First-principles data

Na2Y2NpSe6 in C2/m | r2SCAN+rVV10 | conduction-band density-of-states effective mass: 7.2 m₀ | effective DOS Nc (T = 300 K): 4.8e+20 per cm³ | ΔE to next CB (same spin): 0.00 eV | mh: 7.5 m₀ | hole density-of-states effective mass: 10 m₀ | effective density of states in the valence band at 300 K: 8.2e+20 per cm³
Na2Er2O(BO3)2 in P2_1/c, #14 | DFT (r2SCAN) | effective mass of holes in the c direction: 3.9 m₀ | mh* along b: 8.1 m₀ | mh* normal to the bc plane: 15 m₀
MgSb4Se7 in C2/m | r2SCAN + SOC (remark: The undoped crystal's own electrons and holes change the coefficient by 10 μV/K or more up to 10¹⁸ per cm³ at 600 K and up to 10¹⁹ at 900 K, and the second set's often at heavier doping and lower temperature too. Those values, of which some even have their sign reversed, hang on the gap, and on giving electrons and holes the same relaxation time. r2SCAN usually makes a gap too narrow. HSE06 gives these bands a gap of 0.57 eV) | Seebeck coefficient along the maximum-conductivity direction at zero doping and T = 300 K: -282 uV/K | Seebeck coefficient along the maximum-conductivity direction at zero doping and T = 600 K: -177 uV/K | Seebeck coefficient along the maximum-conductivity direction at zero doping and T = 900 K: -137 uV/K | undoped Seebeck coefficient along the second-best conducting direction at 300 K: -429 uV/K | undoped Seebeck coefficient along the second-best conducting direction at 600 K: -261 uV/K | undoped Seebeck coefficient along the second-best conducting direction at 900 K: -174 uV/K
RhGeS3 in C2/m, #12 | r2SCAN+rVV10 shifted to the HSE06 gap | computed E_onset − Eg: 0.12 eV | ideal solar cell efficiency for a 0.5 μm thick absorber with direct absorption only: 28.8 %
Ca3Au3Ga8 in C2/m, #12 | DFT (r2SCAN) | interband imaginary permittivity ε″ at 0.5 eV: 71 | interband imaginary permittivity ε″ at 0.75 eV: 62 | interband imaginary permittivity ε″ at 1 eV: 52 | interband imaginary permittivity ε″ at 1.25 eV: 44 | interband imaginary permittivity ε″ at 1.5 eV: 38 | interband imaginary permittivity ε″ at 2 eV: 23
La2GeS in R-3m, #166 | r2SCAN+rVV10 | volume: 28.2 A^3/atom
In3AlAs4 in P-43m | HSE06 + SOC | thermopower S (undoped, T = 600 K): -588 uV/K | thermopower S (undoped, T = 900 K): -374 uV/K
ScHfZr2N4 in P2/m, #10 | DFT (r2SCAN) (remark: metallic, and in good metals electrons carry most of the heat) | ratio of bulk to shear moduli (K/G): 1.48 | compressional wave velocity: 7.71 km/s | speed of sound (transverse waves): 4.59 km/s | Debye velocity: 5.08 km/s | θ_Debye: 666 K | amorphous limit of the lattice thermal conductivity: 1.8 W/m·K
RhCu in P4/nmm, #129 | DFT (r2SCAN) | volume: 12.7 A^3/atom
Na(110)/Ta2Si(112) stack | r2SCAN+rVV10 | W_sep: 1.37 J/m^2 | adhesion work (no more than twice the surface energy of the metal): 0.53 J/m^2 | Young contact angle θY: 0 deg | metal–substrate distance: 2.29 Å
Ti2TaGe6 in C222, #21 | DFT (r2SCAN) (remark: metallic, and in good metals electrons carry most of the heat) | Wiedemann–Franz electronic thermal conductivity at 300 K: 39 W/m·K | ratio of bulk to shear moduli (K/G): 1.26 | compressional wave velocity: 5.87 km/s | speed of sound (transverse waves): 3.65 km/s | Debye velocity: 4.02 km/s | θ_Debye: 477 K | amorphous limit of the lattice thermal conductivity: 1.2 W/m·K
K2B6H6 in Fm-3m, #225 | DFT (r2SCAN) | computed smallest valence-to-conduction band separation at the same k-point: 5.32 eV
EuAmV2O8 in I-4m2 | DFT (r2SCAN) | μ_0M_s: 0.83 T | degree of spin polarisation at the Fermi energy: 100 %
Rh2IrIn3 in Cmmm | DFT (r2SCAN) | Drude plasma energy ħΩ_p: 4.17 eV | root-mean-square Fermi velocity: 4.34 ×10⁵ m/s | product of resistivity and mean free path: 16.4 ×10⁻¹⁶ Ω m² | plasma frequency along the direction where it is lowest: 3.88 eV | plasma frequency along the direction where it is highest: 4.44 eV | resistivity scaling figure of merit ρλ for the best axis: 13.7 ×10⁻¹⁶ Ω m²
Bi2Ge2S5 in P-3m1, #164, mobile holes (h⁺) | r2SCAN + SOC (remark: The undoped crystal's own electrons and holes change the coefficient by 10 μV/K or more up to 10¹⁹ per cm³ at 600 K and up to 10²⁰ at 900 K, and the second set's often at heavier doping and lower temperature too. Those values hang on the gap, and on giving electrons and holes the same relaxation time. r2SCAN usually makes a gap too narrow. HSE06 gives these bands a gap of 0.62 eV) | absolute Seebeck coefficient S(T = 300 K) at doping level N = 1e+18 cm⁻³: 547 uV/K | absolute Seebeck coefficient S(T = 300 K) at doping level N = 1e+19 cm⁻³: 351 uV/K | absolute Seebeck coefficient S(T = 300 K) at doping level N = 1e+20 cm⁻³: 177 uV/K | absolute Seebeck coefficient S(T = 300 K) at doping level N = 1e+21 cm⁻³: 62 uV/K
BaPoO3 in P2_1/m, #11 | DFT (r2SCAN) | minimum Po–O interatomic distance: 1.99 Å | minimum Ba–O interatomic distance: 2.72 Å
β-AgGaO2 | r2SCAN + SOC (remark: The undoped crystal's own electrons and holes change the coefficient by 10 μV/K or more up to 10¹⁹ per cm³ at 600 K and up to 10²⁰ at 900 K, and the second set's often at heavier doping and lower temperature too. Those values, of which some even have their sign reversed, hang on the gap, and on giving electrons and holes the same relaxation time. r2SCAN usually makes a gap too narrow. HSE06 gives these bands a gap of 1.78 eV; The holes are so heavy that they may hop rather than move in bands, which the calculation assumes) | intrinsic conductivity per unit relaxation time (σ/τ) at T = 600 K: 0.038 ×10¹⁸ per Ω m s | intrinsic conductivity per unit relaxation time (σ/τ) at T = 900 K: 0.49 ×10¹⁸ per Ω m s
BaTiO3 in C2/c, #15 | hybrid DFT (HSE06) | computed smallest valence-to-conduction band separation at the same k-point: 4.98 eV | computed band gap with SOC: 4.86 eV; vs observed: BaTiO3 (P4mm): smallest direct gap = 3.05 eV (298 K, optical absorption); BaTiO3 (tetragonal, P4mm): band gap = 3.3 eV
Cmcm Ta3N5(001) on Cmc21 K2Se3(100) | r2SCAN+rVV10 with HSE06 band edges | valence band offset ΔEv (positive if lower in K2Se3): -0.33 eV | conduction band offset ΔEc (positive if lower in K2Se3): 0.42 eV
Ti2Cu in I4/mmm | DFT (r2SCAN) | axial strain εa (%) at a volume strain of 1%: 0.33 | Δc/c (%) per 1% ΔV/V: 0.33
ZrB12 in Fm-3m, #225 | DFT (r2SCAN) | one-dimensional rms displacement of Zr atoms at 298 K: 0.070 Å | one-dimensional rms displacement of B atoms at 298 K: 0.063 Å
Fm-3m SrF2(110) on R3m BaTiO3(11-20), fit 2 | r2SCAN+rVV10 | W_sep: 0.908 J/m^2 | shortest interatomic distance across the interface: 2.06 Å | interfacial dipole energy: -1.33 eV
BaB2C2 in I4/mcm, #140, T/K = 600 | DFT (r2SCAN) | phonon thermal conductivity in the a direction inside one 100 nm grain: 18 W/m·K | single-grain lattice thermal conductivity κl (b axis, 100 nm grain): 18 W/m·K | c-axis κph within one 100 nm crystallite: 4.1 W/m·K
Ga2AlP2As in Pmm2 | DFT (PBEsol) | computed VBM–CBM gap: 1.20 eV